Calculations on K2IrTlH6 (Fm-3m) with r²SCAN+rVV10 yield a volume of 13.7 Å³ per atom.